Crystal, Space group, Method, Remark, Result
Cs2BaNb4Se12, No. 8, r2SCAN+rVV10, -, cell volume 1130 Å³; number of atoms in the cell 38
NbCo3, P63mc, optB86b-vdW, -, conventional cell volume 289.7 Å³; number of atoms in the cell 24
CuSc3O6, No. 73, DFT-r2SCAN, -, volume of the unit cell (80 atoms) 916.8 Å³
Ce3Co2Si4, No. 12, DFT-r2SCAN, -, cell volume (18 atoms) 336.8 Å³; volume per atom 18.71 Å³
Tl2AlGaS4, No. 121, DFT (LDA), -, unit-cell volume 365.4 Å³; number of formula units Z 2; volume per atom 22.84 Å³
Tl2In, No. 11, optB86b-vdW, -, conventional cell volume 172.8 Å³; number of formula units Z 2; volume per atom 28.80 Å³
Ag2HgI4, I-4, HSEsol, -, unit cell volume 515.3 Å³; number of atoms in the cell 14
TaSbO5, No. 85, r2SCAN+D3(BJ)-ATM, -, cell volume V (Z = 2) 185.0 Å³
InTe-II, -, DFT (LDA), -, cell volume 225.3 Å³; number of formula units Z 4
In4Se3S, P3m1, PET-OMAD-S+D3(BJ) (machine-learned potential), -, conventional cell volume 212.5 Å³; number of atoms in the cell 8
LuIr2In, No. 225, DFT-r2SCAN, -, volume of the unit cell 280.0 Å³; number of atoms in the cell 16; volume per atom 17.50 Å³
InGaAs2, P3m1, DFT-PBE, -, volume of the unit cell 213.6 Å³; number of formula units Z 2
CsAu, No. 194, DFT-r2SCAN, -, unit-cell volume (4 atoms) 191.1 Å³; volume per atom 47.77 Å³
Cu2Au8In, No. 12, DFT-r2SCAN, -, volume of the conventional unit cell (22 atoms) 370.5 Å³
Au10CoNi, No. 139, PET-OMat-S (machine-learned potential), not the ground state, volume of the unit cell 402.8 Å³; number of atoms in the cell 24
WMoO6, Amm2, DFT-r2SCAN, -, cell volume 225.6 Å³; number of atoms in the cell 16
YNbO4, P-4m2, MACE-MPA-0 (machine-learned potential), -, unit cell volume (Z = 1) 70.75 Å³
MgZn5Sb4, No. 111, SevenNet-0 (machine-learned potential), -, cell volume 264.8 Å³; number of formula units Z 1; volume per atom 26.48 Å³
A15 Ta3Sb, -, AM05, -, cell volume V 143.3 Å³; number of formula units Z 2
CoGe, No. 189, DFT-r2SCAN, -, conventional cell volume 81.00 Å³; number of atoms in the cell 6
SnNb2O7, No. 65, r2SCAN+rVV10, -, volume of the conventional unit cell (20 atoms) 262.2 Å³
Ti2MoCu, No. 123, DFT-r2SCAN, -, unit cell volume (Z = 1) 60.28 Å³; volume per atom 15.07 Å³
ZrOHI, No. 166, rVV10, -, "unit cell volume (hexagonal axes, 24 atoms) 393.1 Å³; volume per atom 16.38 Å³"
TiCoSi, Pnma, DFT-PBE, -, cell volume V (Z = 4) 156.4 Å³